At the r2SCAN with HSE06 band edges level, the $\mathrm{F_{Se}}$ defect in Cd$_2$OSe [I-42d] (in the growth that favours it most) (remark: Its formation energy is below zero at every Fermi level, so either the crystal takes up this defect in bulk, or a competing phase that would limit it isn't listed) shows a charge-state +1 formation energy (E$_F$ at the VB maximum) of -0.96 eV and a charge-state 0 formation energy (E$_F$ at the VB maximum) of -0.13 eV. At the r2SCAN with HSE06 band edges level, N vacancy in Li8N2Se [I41md] (in the growth that favours it most) shows a charge-state +3 formation energy (E$_F$ at the VB maximum) of -2.54 eV, a charge-state +2 formation energy (E$_F$ at the VB maximum) of -1.95 eV, a charge-state +1 formation energy (E$_F$ at the VB maximum) of -0.71 eV, a charge-state 0 formation energy (E$_F$ at the VB maximum) of 2.23 eV and a charge-state -1 formation energy (E$_F$ at the VB maximum) of 5.46 eV. At the r2SCAN with HSE06 band edges level, Ga on N's site in ScGa7N8 [Cm] (site 2a at 0.69 0 0.0, in the growth that favours it most) (remark: further charges may be stable) shows a charge-state +3 formation energy (E$_F$ at the VB maximum) of 0.37 eV, a charge-state +1 formation energy (E$_F$ at the VB maximum) of 2.92 eV, a charge-state 0 formation energy (E$_F$ at the VB maximum) of 4.84 eV and a charge-state -1 formation energy (E$_F$ at the VB maximum) of 7.43 eV. At the r2SCAN with HSE06 band edges level, the $\mathrm{Zn_{i}}$ defect in scheelite-type F$_4$SrZn (in the growth that favours it most) (remark: further charges may be stable) shows a charge-state +2 formation energy (E$_F$ at the VB maximum) of -8.36 eV, a charge-state +1 formation energy (E$_F$ at the VB maximum) of -2.24 eV and a charge-state 0 formation energy (E$_F$ at the VB maximum) of 2.40 eV. According to r2SCAN with HSE06 band edges, the $\mathrm{N_{O}}$ defect in ordered Mg$_{0.25}$Cd$_{0.75}$O [P-43m] (in the growth that favours it most) has a charge-state +2 formation energy (E$_F$ at the VB maximum) of 1.80 eV, a charge-state +1 formation energy (E$_F$ at the VB maximum) of 2.44 eV, a charge-state 0 formation energy (E$_F$ at the VB maximum) of 3.38 eV and a charge-state -1 formation energy (E$_F$ at the VB maximum) of 5.20 eV. At the r2SCAN with HSE06 band edges level, F on O's site in RbLiMoO4 [Cc] (site 4a at 0.24 0.21 0.57, in the growth that favours it most) shows a charge-state +1 formation energy (E$_F$ at the VB maximum) of -2.15 eV, a charge-state 0 formation energy (E$_F$ at the VB maximum) of 1.77 eV and a charge-state -1 formation energy (E$_F$ at the VB maximum) of 7.24 eV. At the r2SCAN+rVV10 with HSE06 band edges level, the $\mathrm{Sb_{S}}$ defect in PS$_4$Sb [P-1] (site 2i at 0.2 0.87 0.75, in the growth that favours it most) shows a charge-state +1 formation energy (E$_F$ at the VB maximum) of 0.21 eV, a charge-state 0 formation energy (E$_F$ at the VB maximum) of 1.34 eV and a charge-state -1 formation energy (E$_F$ at the VB maximum) of 2.60 eV. At the r2SCAN with HSE06 band edges level, Cd on S's site in Cd3O2S [Cc] (in the growth that favours it most) shows a charge-state 0 formation energy (E$_F$ at the VB maximum) of 0.13 eV.